Formula, Symmetry, Functional, Result
ThMgSi2, No. 141, DFT (r2SCAN), density of states at the Fermi level with spin-orbit coupling 0.59 per eV per atom
Y3MgAgAu2Cd2, No. 38, DFT (r2SCAN), density of states at the Fermi level with spin-orbit coupling 0.63 per eV per atom
Ta5Sb4, I4/m, DFT (r2SCAN), density of states at the Fermi level with spin-orbit coupling 0.38 per eV per atom
Y4IrSi3, No. 25, DFT (r2SCAN), density of states at the Fermi level with spin-orbit coupling 0.60 per eV per atom; binding energy per atom relative to free atoms (SOC included) 5.48 eV/atom
KLaAg2Sb2, P-3m1, r²SCAN+rVV10, density of states at the Fermi level with spin-orbit coupling 0.02 per eV per atom
CeBiOSe2, No. 129, DFT (r2SCAN), density of states at the Fermi level with spin-orbit coupling 0.65 per eV per atom
YPd4Au, No. 216, DFT (r2SCAN), density of states at the Fermi level with spin-orbit coupling 0.51 per eV per atom
WNi9Ga2, No. 123, DFT (r2SCAN), density of states at the Fermi level with spin-orbit coupling 0.27 per eV per atom
La2Mg4RuIr, No. 38, DFT (r2SCAN), density of states at the Fermi level with spin-orbit coupling 0.74 per eV per atom; binding energy per atom relative to free atoms (SOC included) 3.71 eV/atom
Ta4W3, I4/mmm, DFT (r2SCAN), density of states at the Fermi level with spin-orbit coupling 0.84 per eV per atom; binding energy per atom relative to free atoms (SOC included) 7.62 eV/atom
Ba2RhPtIn6, No. 71, DFT (r2SCAN), density of states at the Fermi level with spin-orbit coupling 0.36 per eV per atom
Mg2Pt4Cu2B, No. 139, DFT (r2SCAN), density of states at the Fermi level with spin-orbit coupling 0.23 per eV per atom; binding energy per atom relative to free atoms (SOC included) 4.80 eV/atom
Y2Ag3Sn, Fmmm, DFT (r2SCAN), density of states at the Fermi level with spin-orbit coupling 0.57 per eV per atom
Ti5Sb3N, No. 193, DFT (r2SCAN), density of states at the Fermi level with spin-orbit coupling 0.69 per eV per atom
CsBeTiTe3, P21/m, r²SCAN+rVV10, density of states at the Fermi level with spin-orbit coupling 0.10 per eV per atom
La3RhGa3Sn2, No. 189, DFT (r2SCAN), density of states at the Fermi level with spin-orbit coupling 0.42 per eV per atom